Simulation summary

Formula & Space group & Case & Theory & Remark & ΔE vs. FM start [meV per Mn atom] \\
\hline
monoclinic F2MnS6 & C2/m & AFM, alternating (010) planes & BEEF-vdW & doubtful: it includes the strain energy of another functional's geometry & -3.58 \\